First-principles data

| formula | symmetry | functional | result |
|---|---|---|---|
| La2MgPd4P3 | P-4m2 | r²SCAN | interband ε2 (3 eV) 12; interband ε2 (5 eV) 7.4 |
| Ag1 Hf3 | Pm-3n | r²SCAN | interband ε2 (0.5 eV) 56; interband ε2 (0.75 eV) 39; interband ε2 (1 eV) 38; interband ε2 (1.25 eV) 35; interband ε2 (1.5 eV) 41; interband ε2 (2 eV) 26 |
| BaMg6Au4 | P-6m2 | r²SCAN | interband ε2 (3 eV) 5.1; interband ε2 (5 eV) 3.9 |
| CaMg14Hf | P4/mmm | r²SCAN | interband ε2 (3 eV) 6.3; interband ε2 (5 eV) 1.4 |
| CeAu2Cd | Fm-3m | r²SCAN | interband ε2 (3 eV) 9.3; interband ε2 (5 eV) 5.7 |
| Ba2RhIrSn4 | Amm2 | r²SCAN | interband ε2 (0.5 eV) 41; interband ε2 (0.75 eV) 30; interband ε2 (1 eV) 21; interband ε2 (1.25 eV) 17; interband ε2 (1.5 eV) 12; interband ε2 (2 eV) 9.4 |
| Au3 Ho1 | Pmmn | r²SCAN | interband ε2 (0.5 eV) 68; interband ε2 (0.75 eV) 72; interband ε2 (1 eV) 41; interband ε2 (1.25 eV) 25; interband ε2 (1.5 eV) 18; interband ε2 (2 eV) 15 |
| B1 La1 Pt1 Rh3 | P6/mmm | r²SCAN | interband ε2 (3 eV) 16; interband ε2 (5 eV) 8.2 |
| Ag1 Au3 | P63/mmc | r²SCAN | interband ε2 (3 eV) 7.0; interband ε2 (5 eV) 4.3 |
| Ag5Sb | P-62m | r²SCAN | interband ε2 (0.5 eV) 52; interband ε2 (0.75 eV) 20; interband ε2 (1 eV) 14; interband ε2 (1.25 eV) 22; interband ε2 (1.5 eV) 28; interband ε2 (2 eV) 25 |
| Al4 Ga3 Zn1 | Imm2 | r²SCAN | interband ε2 (0.5 eV) 158; interband ε2 (0.75 eV) 100; interband ε2 (1 eV) 105; interband ε2 (1.25 eV) 100; interband ε2 (1.5 eV) 59; interband ε2 (2 eV) 25 |
| Mo2 Nb1 W1 | Fm-3m | r²SCAN | interband ε2 (3 eV) 22; interband ε2 (5 eV) 22 |
| Ba1 Ca3 Pd1 | Pm-3m | r²SCAN | interband ε2 (0.5 eV) 36; interband ε2 (0.75 eV) 31; interband ε2 (1 eV) 22; interband ε2 (1.25 eV) 21; interband ε2 (1.5 eV) 15; interband ε2 (2 eV) 7.7 |
| Ni3InSnS2 | R-3m | r²SCAN | interband ε2 (0.5 eV) 72; interband ε2 (0.75 eV) 31; interband ε2 (1 eV) 20; interband ε2 (1.25 eV) 16; interband ε2 (1.5 eV) 15; interband ε2 (2 eV) 13 |
| Ir1 Rh1 Ta6 | Pm-3 | r²SCAN | interband ε2 (0.5 eV) 82; interband ε2 (0.75 eV) 69; interband ε2 (1 eV) 52; interband ε2 (1.25 eV) 39; interband ε2 (1.5 eV) 41; interband ε2 (2 eV) 40 |
| Al2 Pt3 Y1 | P63/mmc | r²SCAN | interband ε2 (0.5 eV) 38; interband ε2 (0.75 eV) 46; interband ε2 (1 eV) 43; interband ε2 (1.25 eV) 22; interband ε2 (1.5 eV) 16; interband ε2 (2 eV) 10 |
| Ag2 Ga1 Sr1 Zn1 | Imm2 | r²SCAN | interband ε2 (0.5 eV) 42; interband ε2 (0.75 eV) 44; interband ε2 (1 eV) 38; interband ε2 (1.25 eV) 27; interband ε2 (1.5 eV) 31; interband ε2 (2 eV) 15 |
| Ag1 Au2 Sn6 | C2/m | r²SCAN | interband ε2 (3 eV) 12; interband ε2 (5 eV) 4.5 |
| Au1 In1 Pt1 Te3 | Cmcm | r²SCAN+rVV10 | interband ε2 (0.5 eV) 64; interband ε2 (0.75 eV) 61; interband ε2 (1 eV) 41; interband ε2 (1.25 eV) 35; interband ε2 (1.5 eV) 33; interband ε2 (2 eV) 20 |
| YTiIr2Al | I-4m2 | r²SCAN | interband ε2 (3 eV) 15; interband ε2 (5 eV) 9.9 |
| Br9 Fr3 Sn2 | P-3m1 | r²SCAN+rVV10 | interband ε2 (0.5 eV) 13; interband ε2 (0.75 eV) 9.7; interband ε2 (1 eV) 2.5; interband ε2 (1.25 eV) 1.4; interband ε2 (1.5 eV) 1.2; interband ε2 (2 eV) 0.39 |
| Ca2Zn5Al3 | P-4m2 | r²SCAN | interband ε2 (0.5 eV) 59; interband ε2 (0.75 eV) 35; interband ε2 (1 eV) 28; interband ε2 (1.25 eV) 12; interband ε2 (1.5 eV) 14; interband ε2 (2 eV) 19 |
| Sc4Pt7Ga6 | Im-3m | r²SCAN | interband ε2 (3 eV) 17; interband ε2 (5 eV) 10 |
| Ca2 Ge2 Rh1 | C2/m | r²SCAN | interband ε2 (3 eV) 11; interband ε2 (5 eV) 6.3 |
| Au1 Mg1 Zn1 | P63/mmc | r²SCAN | interband ε2 (3 eV) 9.6; interband ε2 (5 eV) 3.3 |
| Ba3 Hf1 Ir2 O9 | P63/mmc | r²SCAN | interband ε2 (3 eV) 0.56; interband ε2 (5 eV) 3.2 |
| Ru2 Sc1 Ta1 | P4/mmm | r²SCAN | interband ε2 (3 eV) 23; interband ε2 (5 eV) 15 |
| Al8 Ni3 Zn2 | Cmmm | r²SCAN | interband ε2 (3 eV) 20; interband ε2 (5 eV) 8.7 |
| Al3 Au1 Sr2 Zn4 | P-4m2 | r²SCAN | interband ε2 (3 eV) 9.2; interband ε2 (5 eV) 4.9 |
| Hf1 Rh5 Ti2 | Pbam | r²SCAN | interband ε2 (0.5 eV) 47; interband ε2 (0.75 eV) 54; interband ε2 (1 eV) 43; interband ε2 (1.25 eV) 40; interband ε2 (1.5 eV) 34; interband ε2 (2 eV) 31 |
| ScNb2Al | P4/mmm | r²SCAN | interband ε2 (3 eV) 18; interband ε2 (5 eV) 6.6 |
| Cu1 Nb5 Sn3 | P63/mcm | r²SCAN | interband ε2 (3 eV) 15; interband ε2 (5 eV) 10 |